{"compound": "CuSrAs", "space_group": "P-6m2", "method": "r²SCAN", "ΔE_hull [meV/atom]": 27, "E_coh [eV atom⁻¹]": 3.77, "electronic DOS g(EF) [per eV per atom]": 0.16, "bare linear specific-heat coefficient γb [mJ/(mol K²)]": 1.14, "mass density [g cm⁻³]": 5.58}
{"compound": "Y3La2CaTe6", "space_group": "C2/m", "method": "r²SCAN+rVV10", "ΔE_hull [meV/atom]": 17, "E_coh [eV atom⁻¹]": 4.93, "electronic DOS g(EF) [per eV per atom]": 0.56, "bare linear specific-heat coefficient γb [mJ/(mol K²)]": 16.0, "mass density [g cm⁻³]": 6.04, "formation energy with SOC [eV atom⁻¹]": -1.699}